Computed values

crystal & space group & case & method & maximum distance from Si to its first-shell neighbors [Å] & strain along the (001) plane normal [%] \\
\hline
Si2CGe & #8 & -0.75% biaxial strain in the (001) plane & DFT-r2SCAN & 2.320 & 0.414 \\